Calculated properties

tetragonal YRhAu2 (P4/mmm, No. 123)
functional: DFT-r2SCAN
cell volume V (4 atoms): 72.39 Å³
volume per atom: 18.10 Å³

triclinic CrVF8 (P-1, No. 2)
functional: r2SCAN+U
cell volume V (40 atoms): 535.6 Å³

hexagonal SrLa2Cu6 (P6/mmm, No. 191)
functional: PET-OMAD-S (machine-learned potential)
remark: doubtful: it relaxed to a cell whose proportions differ from the given one's by over 8%
cell volume V (Z = 1): 179.2 Å³

orthorhombic NbW2Mo3 (Cmm2, No. 35)
functional: DFT-PBE
cell volume V: 195.1 Å³
number of formula units Z: 2

tetragonal PtHg2 (P4/mmm, No. 123)
functional: DFT-r2SCAN
cell volume V: 66.99 Å³
number of atoms in the cell: 3
volume per atom: 22.33 Å³

AuAg4In (P-1)
functional: DFT-PBEsol
cell volume V (Z = 1): 104.3 Å³

Cd3SSe2 (I-4m2)
functional: MACE-MPA-0 (machine-learned potential)
cell volume V: 346.4 Å³
number of atoms in the cell: 12

HgMg3Se3Te (P3m1)
functional: r2SCAN+D3(BJ)-ATM
cell volume V: 225.7 Å³
number of formula units Z: 1

tetragonal ordered CdSe0.5S0.5 (P-4m2, No. 115)
functional: vdW-DF2
cell volume V: 120.3 Å³
number of atoms in the cell: 4

tetragonal WOCl4 (I4, No. 79)
functional: DFT-r2SCAN
cell volume V: 302.9 Å³
number of formula units Z: 2

orthorhombic Mg2NiIrGe2 (Ibam, No. 72)
functional: DFT-r2SCAN
cell volume V (24 atoms): 392.9 Å³

tetragonal La4ZrSnSb4 (I4/m, No. 87)
functional: DFT-r2SCAN
cell volume V: 658.6 Å³
number of atoms in the cell: 20